Crystal, Space group, Case, Functional, Remark, Result
Fe6NiPt, "Cmmm, no. 65", -, r2SCAN + SOC, -, "orbital moments (spins along c, Ni) 0.057 μB; orbital moments (spins along b, Ni) 0.058 μB"
Li3Pr2(BO3)3, "P21/c, no. 14", -, r2SCAN, -, elastic constant (C11) 138 GPa; elastic constant (C12) 74.4 GPa; elastic constant (C13) 54.6 GPa; elastic constant (C22) 173 GPa; elastic constant (C23) 114 GPa; elastic constant (C33) 208 GPa
YPd2Pt3, "P6/mmm, no. 191", -, r2SCAN, -, unscreened plasma energy of free electrons 5.08 eV; least unscreened plasma energy over polarisations 4.74 eV; lowest plasmon 8.46 eV; plasmonic quality −ε1/ε2 at 633 nm 0.47; sunlight absorbed by an opaque piece 33 %; daylight through a 10 nm film 22 %
Li2SiTeO6, "R3, no. 146", "Te-site vanadium, site fraction 1/7", HSE06, -, lattice constant a 4.868 Å; lattice constant c 14.30 Å; mean distance from the doped site to its 6 nearest neighbours 1.870 Å; change in volume per atom -1.030 %
SbTeI, "C2/m, no. 12", holes, HSE06 + SOC, -, highest power factor over relaxation time (300 K) 6.6 ×10¹⁰ W/(m K² s); highest power factor over relaxation time (600 K) 21 ×10¹⁰ W/(m K² s); highest power factor over relaxation time (900 K) 40 ×10¹⁰ W/(m K² s)
xenotime-type ScPO4, -, temperature: 300, r2SCAN, -, lattice thermal conductivity along c at 300 K by the Boltzmann equation in r2SCAN 22.27 W/(m K)
Am3Bi, "P63/mmc, no. 194", -, r2SCAN+rVV10, -, "electrons per atom (filled shells, Am 6d) 1.8; band centre from the Fermi level (filled shells, Am 6d) -2.03 eV; electrons per atom (filled shells, Am 5f) 6.7; band centre from the Fermi level (filled shells, Am 5f) -1.00 eV; electrons per atom (filled shells, Bi 6s) 1.4; band centre from the Fermi level (filled shells, Bi 6s) -11.22 eV"
hexagonal HfB2, -, +1.5% (10-10) biaxial strain, PBEsol, -, lowest optical phonon at the zone centre (negative if imaginary) 425.4 cm⁻¹
LiCuBe6Al, P3m1, -, r2SCAN, -, volume 9.5 Å³ per atom
Na3Ba3As2P, "P-62m, no. 189", -, r2SCAN+rVV10, -, electron mass (in the ab plane) 0.58 m_e; electron mass (along c) 0.25 m_e
Pd8In2S, "Immm, no. 71", -, r2SCAN, -, resistivity times mean free path along worst axis 21.7 ×10⁻¹⁶ Ω m²
TmCuSb2, "P4/nmm, no. 129", -, r2SCAN, -, mean interband ε2 from 800 to 2500 nm 17
CsMg3CdP3, "Pmm2, no. 25", -, EV93, -, mean electron mass 0.40 electron masses
BaMgCoF6, "C2/c, no. 15", -, r2SCAN+U, -, net moment 0.33 μB per atom
Ni6AlSi, "P4/mmm, no. 123", -, r2SCAN, -, bulk modulus 220 GPa
VNi2Al3, "P4/mmm, no. 123", -, MACE-MPA-0 (machine-learned potential), -, volume 12.7 Å³ per atom
In4S4TeSe, Cm, -, r2SCAN+D3(BJ), -, energy of formation -0.67 eV per atom
SrV4O10, "P-1, no. 2", -, r2SCAN+U and HSE06, -, strongest infrared line 513 cm-1; strongest infrared line's intensity 2658 km/mol; total infrared intensity 15472 km/mol; highest polar longitudinal frequency 1036 cm-1
gamma′-Pt3Al, -, uniaxial strain ε = -0.75% along [111], HSE06, -, calculated band gap 0.00 eV
Cu3WO5, "Pc, no. 7", -, r2SCAN+U, the magnetic order is undecided, largest atomic moment 0.60 μB; magnetisation 0.10 T; lead of parallel spins over the best other order 0.0 meV per magnetic atom
V2Co2RhPt, "Pm, no. 6", -, r2SCAN, -, density of states within about 0.4 eV of the Fermi level 0.986 states/eV per atom; energy of mixing from V2Rh3Pt and V2Co3Pt in the Cmmm structure 5.359 meV/atom
ordered In0.8Al0.2P0.8As0.2, "I-4m2, no. 119", -, PBEsol, -, volume 24.8 Å³ per atom
MoSnS3Se, "C2/m, no. 12", lattice fixed to that of ZrSnS3Se, HSE06, -, calculated band gap 0.00 eV
BaIn2Te2Se2, Cccm, -, r2SCAN+rVV10, -, "band centre from the valence band top (filled shells, Te 5s) -10.14 eV; electrons per atom (filled shells, Te 5p) 4.6; band centre from the valence band top (filled shells, Te 5p) -1.50 eV; electrons per atom (filled shells, Se 4p) 4.8; band centre from the valence band top (filled shells, Se 4p) -1.72 eV"